AgAl3As2Te2 (P-4m2), C_As defect, defect formation energy minimized over growth conditions | r2SCAN+rVV10 with HSE06 band edges (remark: further charges may be stable) | formation energy with Fermi level at valence band top (charge -1): 1.67 eV
Sr2MgSb2 (Cmc2_1), V_Sr defect, 4a site, fractional coordinates 0, 0.03, 0, growth limit where the defect forms most readily | r2SCAN+rVV10 with HSE06 band edges | formation energy with Fermi level at valence band top (charge +2): 2.85 eV | formation energy with Fermi level at valence band top (charge 0): 2.72 eV | formation energy with Fermi level at valence band top (charge -1): 2.77 eV | formation energy with Fermi level at valence band top (charge -2): 2.95 eV
Mg2C (Fm-3m), Ni_Mg defect, defect formation energy minimized over growth conditions | r2SCAN with HSE06 band edges (remark: further charges may be stable) | formation energy with Fermi level at valence band top (charge -2): 4.24 eV
AgGaSiSe4 (I-4), P_Si defect, defect formation energy minimized over growth conditions | r2SCAN+rVV10 with HSE06 band edges | formation energy with Fermi level at valence band top (charge +1): -0.47 eV | formation energy with Fermi level at valence band top (charge 0): 1.11 eV | formation energy with Fermi level at valence band top (charge -1): 2.90 eV
Al6Ge5 (R-3c), As on Ge's site, site 12c at 0 0 0.14, in the growth that favours it most | r2SCAN with HSE06 band edges | formation energy with Fermi level at valence band top (charge +1): 0.29 eV | formation energy with Fermi level at valence band top (charge 0): 1.11 eV
Hg2As3Br (C2/c), interstitial H, in the growth that favours it most | r2SCAN+rVV10 with HSE06 band edges | formation energy with Fermi level at valence band top (charge +1): 0.47 eV | formation energy with Fermi level at valence band top (charge -1): 3.00 eV
wurtz-stannite copper zinc silicon sulfide, thulium substituting for copper, in the growth that favours it most | r2SCAN with HSE06 band edges | formation energy with Fermi level at valence band top (charge +2): 0.88 eV | formation energy with Fermi level at valence band top (charge +1): 2.59 eV | formation energy with Fermi level at valence band top (charge 0): 4.05 eV | formation energy with Fermi level at valence band top (charge -1): 6.81 eV | formation energy with Fermi level at valence band top (charge -2): 9.12 eV
ordered SrSe0.25S0.75 (C2/m), Co_Sr defect, 4i site at (0.37, 0, 0.13), under the growth conditions most favorable for the defect | r2SCAN+rVV10 with HSE06 band edges (remark: further charges may be stable) | formation energy with Fermi level at valence band top (charge +3): 1.27 eV | formation energy with Fermi level at valence band top (charge +2): 1.43 eV | formation energy with Fermi level at valence band top (charge +1): 1.44 eV | formation energy with Fermi level at valence band top (charge 0): 1.74 eV | formation energy with Fermi level at valence band top (charge -1): 3.74 eV
AlTaO4 (C2/m), V_O defect, 4i site at (0.14, 0, 0.03), under the growth conditions most favorable for the defect | r2SCAN with HSE06 band edges (remark: further charges may be stable) | formation energy with Fermi level at valence band top (charge +2): -5.31 eV | formation energy with Fermi level at valence band top (charge +1): -1.44 eV | formation energy with Fermi level at valence band top (charge 0): 2.76 eV | formation energy with Fermi level at valence band top (charge -1): 7.85 eV
Bi6SeO12 (R-3), Li_i defect, atomic chemical potentials pinned by the products of host decomposition | r2SCAN with HSE06 band edges (remark: further charges may be stable) | formation energy with Fermi level at valence band top (charge +1): -0.15 eV
Cu2Al2TeS3 (C2), V_S defect, 4c site at fractional coordinates (0.25, 0.28, 0.74), growth optimized for forming this defect | r2SCAN with HSE06 band edges (remark: further charges may be stable) | formation energy with Fermi level at valence band top (charge +2): 0.72 eV | formation energy with Fermi level at valence band top (charge 0): 2.03 eV | formation energy with Fermi level at valence band top (charge -1): 3.83 eV | formation energy with Fermi level at valence band top (charge -2): 6.24 eV | formation energy with Fermi level at valence band top (charge -3): 9.18 eV
YGaS3 (Ama2), N_S defect, Wyckoff position 4b at (0.25, 0.28, 0.23), most favourable chemical potential limit for the defect | r2SCAN+rVV10 with HSE06 band edges (remark: further charges may be stable) | formation energy with Fermi level at valence band top (charge +3): 1.84 eV | formation energy with Fermi level at valence band top (charge +2): 2.10 eV | formation energy with Fermi level at valence band top (charge +1): 2.70 eV | formation energy with Fermi level at valence band top (charge 0): 2.43 eV | formation energy with Fermi level at valence band top (charge -1): 3.17 eV
CuGaTeS (Cc), Si_Ga defect, defect formation energy minimized over growth conditions | r2SCAN with HSE06 band edges | formation energy with Fermi level at valence band top (charge +1): 0.10 eV | formation energy with Fermi level at valence band top (charge 0): 1.54 eV | formation energy with Fermi level at valence band top (charge -1): 2.99 eV
GaAl2P3 (Cc), Al on Ga's site, in the growth that favours it most | r2SCAN with HSE06 band edges | formation energy with Fermi level at valence band top (charge 0): -0.01 eV
Sc2TeO6 (P4_2/mnm), Sc_Te defect, defect formation energy minimized over growth conditions | r2SCAN with HSE06 band edges | formation energy with Fermi level at valence band top (charge 0): 6.95 eV | formation energy with Fermi level at valence band top (charge -2): 8.17 eV | formation energy with Fermi level at valence band top (charge -3): 9.56 eV
CdGaON (Pca2_1), V_Cd defect, atomic chemical potentials pinned by the products of host decomposition | r2SCAN with HSE06 band edges | formation energy with Fermi level at valence band top (charge +4): 3.19 eV | formation energy with Fermi level at valence band top (charge -1): 4.65 eV | formation energy with Fermi level at valence band top (charge -2): 6.27 eV
hexagonal Rb3Sb (P63/mmc), O on Sb's site, in the growth that favours it most | r2SCAN+rVV10 with HSE06 band edges | formation energy with Fermi level at valence band top (charge +1): 0.45 eV | formation energy with Fermi level at valence band top (charge 0): 1.08 eV | formation energy with Fermi level at valence band top (charge -1): 2.08 eV
Ag2Ga2Te3Se (C2), V_Te defect, 2a site, fractional coordinates 0, 0.71, 0, growth limit where the defect forms most readily | r2SCAN+rVV10 with HSE06 band edges (remark: further charges may be stable) | formation energy with Fermi level at valence band top (charge +2): 1.70 eV | formation energy with Fermi level at valence band top (charge +1): 2.45 eV | formation energy with Fermi level at valence band top (charge 0): 2.23 eV | formation energy with Fermi level at valence band top (charge -1): 2.97 eV | formation energy with Fermi level at valence band top (charge -2): 3.67 eV
ordered Mg0.25Zn0.75O (Cm), Li_Zn defect, 2a site, fractional coordinates 0.25, 0, 0.91, growth limit where the defect forms most readily | r2SCAN with HSE06 band edges (remark: further charges may be stable) | formation energy with Fermi level at valence band top (charge +1): 2.26 eV | formation energy with Fermi level at valence band top (charge 0): 1.62 eV | formation energy with Fermi level at valence band top (charge -1): 2.31 eV
ordered Mg0.5Zn0.5O (Pmc2_1), Zn_i defect, defect formation energy minimized over growth conditions | r2SCAN with HSE06 band edges (remark: further charges may be stable) | formation energy with Fermi level at valence band top (charge +2): -2.47 eV | formation energy with Fermi level at valence band top (charge 0): 4.59 eV
Cu2ZnGeTe4 (I-4), Gd_Cu defect, 2c site at fractional coordinates (0, 0.5, 0.25), growth optimized for forming this defect | r2SCAN+rVV10 with HSE06 band edges (remark: further charges may be stable) | formation energy with Fermi level at valence band top (charge +2): 1.94 eV | formation energy with Fermi level at valence band top (charge 0): 2.18 eV
inverse spinel Zn2SnO4 (Imma), Sn_Zn defect, 4c site at fractional coordinates (0.25, 0.25, 0.25), growth optimized for forming this defect | r2SCAN with HSE06 band edges (remark: further charges may be stable) | formation energy with Fermi level at valence band top (charge +2): -4.22 eV | formation energy with Fermi level at valence band top (charge +1): -1.51 eV
AgZn2InTe4 (I-42m), Sn_In defect, defect formation energy minimized over growth conditions | r2SCAN+rVV10 with HSE06 band edges | formation energy with Fermi level at valence band top (charge +1): -0.09 eV | formation energy with Fermi level at valence band top (charge 0): 0.90 eV | formation energy with Fermi level at valence band top (charge -1): 2.23 eV
Tl2GeSe3 (P-1), interstitial H, in the growth that favours it most | r2SCAN+rVV10 with HSE06 band edges | formation energy with Fermi level at valence band top (charge +1): 0.56 eV | formation energy with Fermi level at valence band top (charge -1): 2.22 eV